orthorhombic Fe2Ni2OsIr7 (Cmm2) by HISS (remark: doubtful) -> unit cell volume 648.6 Å³, number of formula units Z 4, volume per atom 13.51 Å³
monoclinic K4W3Mo3O20 (P21/m) by r2SCAN+U+rVV10 -> unit cell volume 872.4 Å³, number of formula units Z 2, volume per atom 14.54 Å³
orthorhombic Pt3Cu2Al (Cmmm) by HSE -> volume of the conventional unit cell 329.2 Å³, number of atoms in the cell 24
ZrCr3Al2C2 (P3m1) by HSE -> volume of the unit cell 96.69 Å³, number of atoms in the cell 8
monoclinic Be2Si2BiSb3 (C2) by GGA-PBEsol -> unit cell volume (Z = 2) 396.0 Å³, volume per atom 24.75 Å³
GeSi (Fm-3m) by r²SCAN -> cell volume V (8 atoms) 140.8 Å³, volume per atom 17.60 Å³
tetragonal Sr2CoO4 (I4/mmm) by r²SCAN -> unit cell volume (14 atoms) 176.5 Å³
AgCu16Hg8Si7Te24S8 (Cm) by r2SCAN+rVV10 -> unit cell volume (Z = 2) 3245 Å³, volume per atom 25.35 Å³
tetragonal LaOBr (P4/nmm) by PET-MAD-S 1.6 (machine-learned potential) -> conventional cell volume (6 atoms) 129.7 Å³, volume per atom 21.62 Å³
FeCo4 (R-3m) by GGA-PBEsol -> unit cell volume (hexagonal axes) 161.1 Å³, number of atoms in the cell 15
tetragonal Cs2MgSnSe4 (I-42m) by B1WC -> cell volume V (Z = 2) 508.5 Å³
hexagonal VRuGe (P-6m2) by r²SCAN -> unit cell volume (3 atoms) 41.87 Å³